| compound | symmetry | method | cell volume [Å³] | number of atoms in the cell |
|---|---|---|---|---|
| PdPt3 | Pm-3m | PET-OMat-S (machine-learned potential) | 61.96 | 4 |